Q: What does r2SCAN+rVV10 give for Cu₂SnO₅ (copper tin oxide) (P1)?
A: The formation enthalpy is -1.0 eV per atom.

Task: estimate the r2SCAN+rVV10 result for NaTe₃ (sodium telluride) (P3̄c1).
Answer: formation enthalpy -0.5 eV per atom
When it is measured, the formation enthalpy is -210.6 kJ/mol.

Q: What does r2SCAN meta-GGA give for intermetallic MnPt₂Al₈ (Immm)?
A: The formation enthalpy is -0.5 eV per atom.

Task: estimate the r2SCAN+rVV10 result for TbPaSe₄ (terbium protactinium selenide) (C2/m).
Answer: formation enthalpy -1.8 eV per atom

Task: estimate the r2SCAN meta-GGA result for NaLaSiO₄ (Pnma).
Answer: formation enthalpy -3.2 eV per atom

Q: What does r2SCAN meta-GGA give for Ba₂BiAlO₆ (barium bismuth aluminum oxide) (Fm3̄m)?
A: The formation enthalpy is -2.4 eV per atom.

Task: estimate the RPA@PBEsol result for TiFe2Si3 (Cmmm) (remark: doubtful: it includes the strain energy of another functional's geometry).
Answer: formation enthalpy -0.2 eV per atom

Q: What does r2SCAN+rVV10 give for NaGdTe₂ (sodium gadolinium telluride) (R3̄m)?
A: The formation enthalpy is -1.5 eV per atom.

Q: What does r2SCAN meta-GGA give for TiTa₃Ga₂C₂ (titanium tantalum gallium carbide) (P3m1)?
A: The formation enthalpy is -0.7 eV per atom.

Task: estimate the HSEsol result for Ba₁₆CuAl₆TaSb₈S₄₀ (Cm).
Answer: formation enthalpy -1.5 eV per atom

Q: What does r2SCAN+U give for CsLiPuBr₆ (cesium lithium plutonium bromide) (P3̄1c)?
A: The formation enthalpy is -1.7 eV per atom.

Task: estimate the r2SCAN meta-GGA result for Ba₂LaRuO₆ (barium lanthanum ruthenium oxide) (R3̄).
Answer: formation enthalpy -2.7 eV per atom